Within r2SCAN, SrIrRhB2 [P2/c] (2 + 2 superlattice) is found to have a mean distance from Ir to its 4 nearest neighbours of 2.124 Å and a mean distance from Rh to its 4 nearest neighbours of 2.131 Å.